Calculated properties

formula	space group	functional	conventional cell volume (36 atoms) [Å³]
Cl$_{5}$Cu$_{2}$K$_{2}$	Ima2	r2SCAN+U+rVV10	880.9